First-principles data

r2SCAN-L gives AlZrNi2 [Fm-3m] a total magnetization per formula unit of 0.00 Bohr magnetons.